Simulation summary

| Crystal | Symmetry | Theory | Result |
|---|---|---|---|
| CoSnS | Pmn21 | r2SCAN | elastic constant (C11) 165 GPa; elastic constant (C12) 106 GPa; elastic constant (C13) 51.7 GPa; elastic constant (C22) 195 GPa; elastic constant (C23) 62.8 GPa; elastic constant (C33) 256 GPa |
| Ga4Al2Bi | C2/m | r2SCAN | elastic constant (C46) -2.3 GPa |